Task: estimate the r²SCAN result for K2SnO2 (space group P2_12_12_1, #19) (remark: signs depend on the cell's orientation).
Answer: piezoelectric stress coefficient (e14) 0.08 C/m², piezoelectric stress coefficient (e25) 0.10 C/m² and piezoelectric stress coefficient (e36) 0.06 C/m²

Q: What does r2SCAN and PBEsol+U give for TlMnAs3S6 (space group P31c, #159) (remark: signs depend on the cell's orientation)?
A: The piezoelectric stress coefficient (e11) is 0.07 C/m², the piezoelectric stress coefficient (e15) is 0.02 C/m², the piezoelectric stress coefficient (e31) is 0.06 C/m² and the piezoelectric stress coefficient (e33) is 0.62 C/m².

Q: What does r2SCAN+U and HSE06 give for LaCuFeO4(O2) (space group P1) (remark: signs depend on the cell's orientation)?
A: The piezoelectric stress coefficient (e31) is 0.00 C/m², the piezoelectric stress coefficient (e32) is -0.50 C/m², the piezoelectric stress coefficient (e33) is -0.33 C/m², the piezoelectric stress coefficient (e34) is 0.20 C/m², the piezoelectric stress coefficient (e35) is -0.21 C/m² and the piezoelectric stress coefficient (e36) is -0.10 C/m².

Task: estimate the r2SCAN+rVV10 and r2SCAN result for Ge4Se9 (space group Pca21) (remark: signs depend on the cell's orientation).
Answer: piezoelectric stress coefficient (e15) 0.05 C/m², piezoelectric stress coefficient (e24) 0.01 C/m², piezoelectric stress coefficient (e31) -0.01 C/m², piezoelectric stress coefficient (e32) 0.02 C/m² and piezoelectric stress coefficient (e33) 0.04 C/m²

Task: estimate the r2SCAN+U and HSE06 result for Mn6OF11 (space group Cm) (remark: signs depend on the cell's orientation).
Answer: piezoelectric stress coefficient (e11) -0.10 C/m², piezoelectric stress coefficient (e12) 0.05 C/m², piezoelectric stress coefficient (e13) -0.10 C/m², piezoelectric stress coefficient (e15) -0.11 C/m², piezoelectric stress coefficient (e24) -0.03 C/m² and piezoelectric stress coefficient (e26) 0.04 C/m²

Task: estimate the r2SCAN+U and HSE06 result for NiCr3(PO4)4 (space group Pm, #6) (remark: signs depend on the cell's orientation).
Answer: piezoelectric stress coefficient (e31) 0.06 C/m², piezoelectric stress coefficient (e32) -0.03 C/m², piezoelectric stress coefficient (e33) -0.05 C/m² and piezoelectric stress coefficient (e35) 0.16 C/m²

Q: What does r²SCAN give for LaCuO3 (space group Ama2, #40) (remark: signs depend on the cell's orientation)?
A: The piezoelectric stress coefficient (e15) is -0.26 C/m², the piezoelectric stress coefficient (e24) is -0.06 C/m², the piezoelectric stress coefficient (e31) is -0.26 C/m², the piezoelectric stress coefficient (e32) is -0.33 C/m² and the piezoelectric stress coefficient (e33) is -0.25 C/m².

Task: estimate the r2SCAN+rVV10 and r2SCAN result for ZnGa2Te2Se2 (space group P1, #1) (remark: signs depend on the cell's orientation).
Answer: piezoelectric stress coefficient (e21) -0.01 C/m², piezoelectric stress coefficient (e22) 0.02 C/m², piezoelectric stress coefficient (e23) 0.01 C/m², piezoelectric stress coefficient (e24) -0.04 C/m², piezoelectric stress coefficient (e25) -0.05 C/m² and piezoelectric stress coefficient (e26) 0.02 C/m²

Task: estimate the r2SCAN+U and HSE06 result for Mn2VO3(PO4) (space group Cm, #8) (remark: signs depend on the cell's orientation).
Answer: piezoelectric stress coefficient (e11) 2.07 C/m², piezoelectric stress coefficient (e12) 0.06 C/m², piezoelectric stress coefficient (e13) 0.11 C/m², piezoelectric stress coefficient (e15) -0.38 C/m², piezoelectric stress coefficient (e24) -0.12 C/m² and piezoelectric stress coefficient (e26) -0.02 C/m²

Task: estimate the r2SCAN+rVV10 and r2SCAN result for ZnInGaTeSe3 (space group P1) (remark: signs depend on the cell's orientation).
Answer: piezoelectric stress coefficient (e11) 0.03 C/m², piezoelectric stress coefficient (e12) 0.01 C/m², piezoelectric stress coefficient (e13) 0.02 C/m², piezoelectric stress coefficient (e14) -0.12 C/m², piezoelectric stress coefficient (e15) 0.04 C/m² and piezoelectric stress coefficient (e16) 0.00 C/m²

Task: estimate the r2SCAN+U and HSE06 result for Mg2TaVO6 (space group R3) (remark: signs depend on the cell's orientation).
Answer: piezoelectric stress coefficient (e11) 0.38 C/m², piezoelectric stress coefficient (e14) 0.17 C/m², piezoelectric stress coefficient (e15) -0.40 C/m², piezoelectric stress coefficient (e22) 0.03 C/m², piezoelectric stress coefficient (e31) -0.28 C/m² and piezoelectric stress coefficient (e33) 0.71 C/m²

Task: estimate the r²SCAN result for 3C-SiC (space group F-43m) (remark: signs depend on the cell's orientation).
Answer: piezoelectric stress coefficient (e14) -0.09 C/m²

Q: What does r²SCAN give for ScAlCO (space group P63mc) (remark: signs depend on the cell's orientation)?
A: The piezoelectric stress coefficient (e15) is -0.24 C/m², the piezoelectric stress coefficient (e31) is -0.48 C/m² and the piezoelectric stress coefficient (e33) is 1.49 C/m².

Q: What does r2SCAN+rVV10 and r2SCAN give for MgZnTe2 (space group Cm, #8) (remark: signs depend on the cell's orientation)?
A: The piezoelectric stress coefficient (e11) is -0.01 C/m², the piezoelectric stress coefficient (e12) is 0.05 C/m², the piezoelectric stress coefficient (e13) is 0.01 C/m², the piezoelectric stress coefficient (e15) is -0.09 C/m², the piezoelectric stress coefficient (e24) is 0.04 C/m² and the piezoelectric stress coefficient (e26) is 0.06 C/m².

Task: estimate the r2SCAN+U and HSE06 result for SrMoF7 (space group P2_1, #4) (remark: signs depend on the cell's orientation).
Answer: piezoelectric stress coefficient (e34) 0.08 C/m² and piezoelectric stress coefficient (e36) -0.06 C/m²

Task: estimate the r2SCAN+rVV10 and r2SCAN result for SrGeSe2 (space group Pmc2_1, #26) (remark: signs depend on the cell's orientation).
Answer: piezoelectric stress coefficient (e15) -0.41 C/m², piezoelectric stress coefficient (e24) -0.16 C/m², piezoelectric stress coefficient (e31) -0.21 C/m², piezoelectric stress coefficient (e32) -0.20 C/m² and piezoelectric stress coefficient (e33) -0.20 C/m²